{"compound": "GeZr2S3Se3", "space_group": "P3m1", "system": "+1.5% (10-10) biaxial strain", "method": "HISS", "calculated Eg (direct) [eV]": 1.656}
{"compound": "Sr2AgAuO4", "space_group": "C2/m", "method": "r²SCAN+SOC", "intrinsic electrical conductivity in the most conductive direction divided by the relaxation time at 900 K [×10¹⁸ per Ω m s]": 0.00071, "electrical conductivity divided by relaxation time (undoped, second-best conducting axis, 900 K) [×10¹⁸ per Ω m s]": 0.00062, "smallest principal value of intrinsic σ/τ at 900 K [×10¹⁸ per Ω m s]": 0.00014}